{"compound": "Ta₆Sr₃Si₄O₂₆", "space_group": "P6̄2m, no. 189", "method": "r²SCAN", "conventional cell volume [Å³]": 527.3, "number of atoms in the cell": 39, "volume per atom [Å³]": 13.52}
{"compound": "AlAg₂Co₂P", "space_group": "P3m1, no. 156", "method": "PBE", "cell volume V (6 atoms) [Å³]": 87.93, "volume per atom [Å³]": 14.65}
{"compound": "Al₂GeS", "space_group": "I4̄2d, no. 122", "method": "HSE06+D3", "cell volume [Å³]": 339.2, "number of formula units Z": 4, "volume per atom [Å³]": 21.20}
{"compound": "PbGa₂CdAs₄", "space_group": "I4̄2m, no. 121", "method": "PBEsol", "unit cell volume [Å³]": 416.3, "number of formula units Z": 2}
{"compound": "InGd₂Ge₂", "space_group": "P4/mbm, no. 127", "method": "r²SCAN", "unit-cell volume (Z = 2) [Å³]": 233.2}
{"compound": "PbCsI₂Br", "space_group": "P4/mmm, no. 123", "method": "PBEsol", "unit-cell volume [Å³]": 229.0, "number of atoms in the cell": 5, "volume per atom [Å³]": 45.80}
{"compound": "alpha-MnS", "space_group": "Fm-3m", "method": "r²SCAN", "remark": "not the ground state", "volume of the unit cell (8 atoms) [Å³]": 143.1}
{"compound": "V₄Zn₂O₉", "space_group": "P1̄, no. 2", "method": "r²SCAN+U+rVV10", "cell volume V [Å³]": 299.7, "number of atoms in the cell": 30}
{"compound": "AlAg₂Pt₂As", "space_group": "P4mm, no. 99", "method": "PBEsol", "cell volume (Z = 1) [Å³]": 101.1}
{"compound": "Ga₂In₄P₃Sb₃", "space_group": "C2, no. 5", "method": "PBEsol", "conventional cell volume [Å³]": 661.4, "number of atoms in the cell": 24}
{"compound": "GaLiSeS", "space_group": "Pna2₁, no. 33", "method": "HSE06", "volume of the conventional unit cell (16 atoms) [Å³]": 349.9, "volume per atom [Å³]": 21.87}
{"compound": "MnY₂BaO₅", "space_group": "Immm, no. 71", "method": "PBEsol", "volume of the unit cell (Z = 2) [Å³]": 246.3, "volume per atom [Å³]": 13.68}
{"compound": "Al₈Mn₄Zr", "space_group": "I4/mmm, no. 139", "method": "r²SCAN", "volume of the unit cell [Å³]": 388.2, "number of formula units Z": 2}
{"compound": "CdAlBiTe", "space_group": "R3m", "method": "LDA", "unit cell volume (hexagonal axes) [Å³]": 384.2, "number of formula units Z": 3, "volume per atom [Å³]": 32.01}
{"compound": "NiZnH₃", "space_group": "Pm3̄m, no. 221", "method": "HSE06", "unit cell volume (5 atoms) [Å³]": 35.27, "volume per atom [Å³]": 7.055}
{"compound": "dilithium disulfide (LiS)", "space_group": "F4̄3m, no. 216", "method": "r²SCAN", "unit cell volume [Å³]": 160.6, "number of atoms in the cell": 8}